When Pt2AsTe in R3m, rhombohedral is calculated with r2SCAN+rVV10, the calculated energy gap is 0.00 eV.